{"formula": "GaGeTe", "sg": "R-3m", "case": "Sb on Te's site", "xc": "r2SCAN+rVV10 with HSE06 band edges", "(−1/0) thermodynamic transition level above the valence band edge [eV]": 0.03, "(−1/0) thermodynamic transition level below the conduction band edge [eV]": 0.87}
{"formula": "Sc₆WO₁₂", "sg": "R3̄", "case": "N atom occupying an O lattice site (NO), 18f site at (0.02, 0.18, 0.88)", "xc": "r2SCAN with HSE06 band edges", "remark": "further charges may be stable", "(−1/+3) thermodynamic transition level above the valence band edge [eV]": 1.67, "(−1/+3) thermodynamic transition level below the conduction band edge [eV]": 2.99}
{"formula": "Ga₄AsP₃", "sg": "P4̄3m", "case": "Ga vacancy defect (VGa)", "xc": "DFT-HSE06", "(+1/+3) thermodynamic transition level above the valence band edge [eV]": 0.34, "(+1/+3) thermodynamic transition level below the conduction band edge [eV]": 1.60, "(−2/+1) thermodynamic transition level above the valence band edge [eV]": 0.93, "(−2/+1) thermodynamic transition level below the conduction band edge [eV]": 1.02, "(−3/−2) thermodynamic transition level above the valence band edge [eV]": 1.09, "(−3/−2) thermodynamic transition level below the conduction band edge [eV]": 0.85}
{"formula": "monoclinic SiAs", "sg": "C2/m", "case": "Se on As's site, site 4i at 0.04 0 0.32", "xc": "DFT-HSE06", "(−1/+1) thermodynamic transition level above the valence band edge [eV]": 1.21, "(−1/+1) thermodynamic transition level below the conduction band edge [eV]": 0.31}
{"formula": "Be2Si2As3P", "sg": "C2", "case": "Li on Be's site", "xc": "DFT-HSE06", "(−1/0) thermodynamic transition level above the valence band edge [eV]": 0.05, "(−1/0) thermodynamic transition level below the conduction band edge [eV]": 1.56}
{"formula": "K₅Na₃Mo₄O₁₆", "sg": "P1", "case": "Na vacancy defect (VNa), at (0.34, 0.67, 0.68), Wyckoff 1a", "xc": "DFT-HSE06", "(−1/+1) thermodynamic transition level above the valence band edge [eV]": 1.53, "(−1/+1) thermodynamic transition level below the conduction band edge [eV]": 4.35}
{"formula": "Cu₂MgSiS₄", "sg": "Pmn2₁", "case": "P atom occupying a Si lattice site (PSi)", "xc": "r2SCAN with HSE06 band edges", "(0/+1) thermodynamic transition level above the valence band edge [eV]": 1.70, "(0/+1) thermodynamic transition level below the conduction band edge [eV]": 1.36, "(−1/0) thermodynamic transition level above the valence band edge [eV]": 1.74, "(−1/0) thermodynamic transition level below the conduction band edge [eV]": 1.33, "(−2/−1) thermodynamic transition level above the valence band edge [eV]": 2.98, "(−2/−1) thermodynamic transition level below the conduction band edge [eV]": 0.09}
{"formula": "icosahedral boron arsenide (B₆As)", "case": "As vacancy defect (VAs)", "xc": "r2SCAN with HSE06 band edges", "(0/+1) thermodynamic transition level above the valence band edge [eV]": 1.61, "(0/+1) thermodynamic transition level below the conduction band edge [eV]": 1.79, "(−1/0) thermodynamic transition level above the valence band edge [eV]": 2.67, "(−1/0) thermodynamic transition level below the conduction band edge [eV]": 0.73, "(−2/−1) thermodynamic transition level above the valence band edge [eV]": 2.96, "(−2/−1) thermodynamic transition level below the conduction band edge [eV]": 0.45}
{"formula": "strontium yttrate", "sg": "Cmcm", "case": "native Sr interstitial (Srᵢ)", "xc": "DFT-HSE06", "remark": "further charges may be stable", "(+1/+2) thermodynamic transition level above the valence band edge [eV]": 4.58, "(+1/+2) thermodynamic transition level below the conduction band edge [eV]": 0.12, "(0/+1) thermodynamic transition level above the valence band edge [eV]": 4.67, "(0/+1) thermodynamic transition level below the conduction band edge [eV]": 0.03}
{"formula": "Bi₂MgO₄", "sg": "C2/m", "case": "native O interstitial (Oᵢ)", "xc": "DFT-HSE06", "remark": "further charges may be stable", "(+2/+4) thermodynamic transition level above the valence band edge [eV]": 0.38, "(+2/+4) thermodynamic transition level below the conduction band edge [eV]": 2.85, "(0/+2) thermodynamic transition level above the valence band edge [eV]": 1.14, "(0/+2) thermodynamic transition level below the conduction band edge [eV]": 2.09, "(−1/0) thermodynamic transition level above the valence band edge [eV]": 1.35, "(−1/0) thermodynamic transition level below the conduction band edge [eV]": 1.88}
{"formula": "strontium dialuminate", "sg": "C2/c", "case": "Mg atom occupying an Al lattice site (MgAl), 8f site at (0.12, 0.44, 0.77)", "xc": "DFT-HSE06", "(−1/0) thermodynamic transition level above the valence band edge [eV]": 1.10, "(−1/0) thermodynamic transition level below the conduction band edge [eV]": 4.45}
{"formula": "stibnite Sb2S3", "sg": "Pnma", "case": "Te on Sb's site, site 4c at 0.03 0.25 0.17", "xc": "DFT-HSE06", "(−1/+1) thermodynamic transition level above the valence band edge [eV]": 1.07, "(−1/+1) thermodynamic transition level below the conduction band edge [eV]": 0.76}